Within r2SCAN meta-GGA, orthorhombic Y3Ag3Al8 [Immm] is found to have a nearest neighbours (Ag–Al) of 2.60 Å, a nearest neighbours (Al–Al) of 2.60 Å and a nearest neighbours (Y–Al) of 3.10 Å.

amorphous Be0.7Zr0.3O1.3 on GaN was studied in r2SCAN meta-GGA (remark: a learned potential made the glass), where its insulator density equals 3.835 g/cm³ and its insulator's optical permittivity equals 3.522.